When Hf<sub>3</sub>MgN<sub>4</sub> (Pm-3m, No. 221) is calculated with DFT-r2SCAN, the rigidity modulus is 191 GPa, the modulus of elasticity in tension is 460 GPa, the ν is 0.20, the density is 11.3 g/cm³, the hydrostatic bulk modulus is 260 GPa and the universal anisotropy is 0.05. We ran DFT-r2SCAN on Ba<sub>2</sub>O<sub>6</sub>PaTl (C2/m, No. 12) and found that its volume is 17 Å3/atom. When Cr<sub>2</sub>Mn<sub>3</sub>V<sub>4</sub> (P-3m1, No. 164) is calculated with DFT-r2SCAN, the electric field gradient V<sub>zz</sub> at Cr is 0.14 ×10²¹ V/m², the chromium electric field gradient (EFG) asymmetry parameter is 0.00, the Cr quadrupolar coupling constant C<sub>Q</sub> (absolute value) is 0.494 MHz and the highest zero-field quadrupole resonance frequency of the Cr nuclei is 0.247 MHz. We ran DFT-r2SCAN on FeRhSi<sub>2</sub>Y (I-4m2, No. 119) and found that its Y 4d PDOS at E<sub>F</sub> (states/eV/Y atom) is 0.42, its Fe 3d PDOS at E<sub>F</sub> (states/eV/Fe atom) is 1.04, its Rh 4d PDOS at E<sub>F</sub> (states/eV/Rh atom) is 0.24 and its Si 3p PDOS at E<sub>F</sub> (states/eV/Si atom) is 0.13. When LaAgTeSe (P21/c) is calculated with r2SCAN+rVV10, the average QTAIM charge of Ag is 0.09 e, the average QTAIM charge of La is 1.80 e, the average QTAIM charge of Te is -0.76 e and the average QTAIM charge of Se is -1.12 e. When AlK<sub>2</sub>NaP<sub>2</sub> (Ibam, No. 72) is calculated with r2SCAN+rVV10, the hydrostatic bulk modulus is 29.6 GPa. When H<sub>6</sub>RaSn (R-3, No. 148) is calculated with PET-MAD-S 1.6+D3(BJ) (machine-learned potential) (remark: without LO-TO splitting), the ω<sub>max</sub>(Γ) is 1623 1/cm. We ran DFT-r2SCAN on Sc4Ta2In3N3 (C2/c) and found that its indium 5p occupation number per atom is 2.3, its DOS-weighted average of E − E<sub>F</sub> over occupied In 5p states is -2.86 eV, its nitrogen 2p occupation number per atom is 4.1 and its DOS-weighted average of E − E<sub>F</sub> over occupied N 2p states is -5.38 eV. When ClCsPaTe<sub>2</sub> (P2<sub>1</sub>/m, No. 11) is calculated with r2SCAN+rVV10, the average QTAIM charge of Cs is 0.82 e, the average QTAIM charge of Pa is 2.02 e, the average QTAIM charge of Te is -1.06 e and the average QTAIM charge of Cl is -0.71 e. We ran optPBE-vdW on Hf<sub>5</sub>Ir<sub>4</sub>Pd (P4/mmm, No. 123) and found that its average DOS within approximately ±0.2 eV of the Fermi level is 0.829 states/eV per atom. When Mn<sub>3</sub>VZr<sub>2</sub> (P6<sub>3</sub>/mmc, No. 194) is calculated with DFT-r2SCAN, the Weiss constant θ is -1600 K. We ran GW (G₀W₀@r2SCAN) on α-FeP4 (P21/c) and found that its renormalisation factor Z at the conduction-band minimum is 0.74. When Nb4GaC2As (P-6m2) is calculated with DFT-r2SCAN, the imaginary part of the interband dielectric function at 0.5 eV is 61, the imaginary part of the interband dielectric function at 0.75 eV is 50, the imaginary part of the interband dielectric function at 1 eV is 34, the imaginary part of the interband dielectric function at 1.25 eV is 23, the imaginary part of the interband dielectric function at 1.5 eV is 21 and the imaginary part of the interband dielectric function at 2 eV is 20. We ran r2SCAN with HSE06 band edges on F<sub>Se</sub> in Mg<sub>3</sub>S<sub>2</sub>Se (Immm, No. 71) (at the defect's most favorable μ limit) (remark: further charges may be stable) and found that its ΔH<sub>f</sub> (E<sub>F</sub> = E<sub>VBM</sub> + E<sub>g</sub>/2) is 0.36 eV. We ran DFT-r2SCAN on Rh<sub>3</sub>Zn<sub>5</sub> (Cmmm, No. 65) and found that its ħω_p is 4.08 eV, its root-mean-square Fermi velocity is 5.86 ×10⁵ m/s, its λ × ρ<sub>0</sub> is 20.1 ×10⁻¹⁶ Ω m², its minimum unscreened plasma frequency is 3.54 eV, its ω<sub>p</sub>,max is 4.81 eV and its resistivity–mean free path product along the best axis is 16.2 ×10⁻¹⁶ Ω m². When CuLa<sub>5</sub>Mg<sub>4</sub> (P4/mmm, No. 123) is calculated with DFT-r2SCAN, the La 5d PDOS at E<sub>F</sub> (states/eV/La atom) is 1.37, the La 4f PDOS at E<sub>F</sub> (states/eV/La atom) is 0.12 and the Cu 3d PDOS at E<sub>F</sub> (states/eV/Cu atom) is 0.20.